| Compound | Symmetry | Method | Phonon-induced slope of Eg(T) at 300 K without thermal expansion [meV/K] | Electron-phonon zero-point renormalization of the band gap (fixed lattice) [meV] | Vibrational correction to the static bandgap at 300 K without lattice expansion [meV] |
|---|---|---|---|---|---|
| orthorhombic magnesium silicon nitride | Pna2_1, no. 33 | r2SCAN | -0.47 | -424 | -492 |